{"formula": "La8Co3Rh", "sg": "Cm", "xc": "r2SCAN", "unit-cell volume (24 atoms) [Å³]": 796.8, "volume per atom [Å³]": 33.20}
{"formula": "HfYN", "sg": "P-6m2", "xc": "r2SCAN+SOC", "unit-cell volume [Å³]": 105.2, "number of formula units Z": 2}
{"formula": "Fe11O16", "sg": "C2", "xc": "r2SCAN+U", "unit cell volume (Z = 2) [Å³]": 599.4}
{"formula": "Co4SSe2Te", "sg": "C222", "xc": "PET-OMat-S (machine-learned potential)", "cell volume V (48 atoms) [Å³]": 834.8}
{"formula": "Cd2Pt3O8", "sg": "C2/m", "xc": "r2SCAN+U", "volume of the unit cell (Z = 2) [Å³]": 333.3, "volume per atom [Å³]": 12.82}
{"formula": "HgCdSSe", "sg": "R3m", "xc": "Stillinger-Weber (force field)", "cell volume V (hexagonal axes) [Å³]": 317.1, "number of atoms in the cell": 12, "volume per atom [Å³]": 26.43}
{"formula": "LaLi2NaH6", "sg": "Fm-3m", "xc": "PBE", "volume of the conventional unit cell [Å³]": 391.2, "number of atoms in the cell": 40, "volume per atom [Å³]": 9.780}
{"formula": "Co4Zr3Ge2Si2", "sg": "Immm", "xc": "r2SCAN", "volume of the conventional unit cell (Z = 2) [Å³]": 314.9, "volume per atom [Å³]": 14.31}
{"formula": "Cs2PbCdCl6", "sg": "P4/mmm", "xc": "SevenNet-0 (machine-learned potential)", "volume of the conventional unit cell [Å³]": 341.9, "number of formula units Z": 1, "volume per atom [Å³]": 34.19}
{"formula": "SrPbSn2O6", "sg": "R3", "xc": "SevenNet-0 (machine-learned potential)", "unit cell volume (hexagonal axes) [Å³]": 468.5, "number of atoms in the cell": 30}
{"formula": "Y3Se2S2", "sg": "C2/m", "xc": "r2SCAN", "volume of the unit cell [Å³]": 374.8, "number of formula units Z": 2, "volume per atom [Å³]": 26.77}
{"formula": "AlBN2", "sg": "P-4m2", "xc": "PBE", "volume of the unit cell (4 atoms) [Å³]": 32.89, "volume per atom [Å³]": 8.221}
{"formula": "copper gallium telluride", "sg": "Pna21", "xc": "r2SCAN+rVV10", "unit-cell volume [Å³]": 430.4, "number of formula units Z": 4, "volume per atom [Å³]": 26.90}
{"formula": "Hg2Sb3Br", "sg": "C2/c", "xc": "r2SCAN+rVV10", "cell volume [Å³]": 751.2, "number of atoms in the cell": 24, "volume per atom [Å³]": 31.30}
{"formula": "AlGa3As3Sb", "sg": "R3m", "xc": "r2SCAN", "cell volume (hexagonal axes) [Å³]": 583.0, "number of formula units Z": 3}
{"formula": "TaTiCSi", "sg": "R3m", "xc": "revTPSS", "conventional cell volume (hexagonal axes) [Å³]": 160.1, "number of formula units Z": 3, "volume per atom [Å³]": 13.34}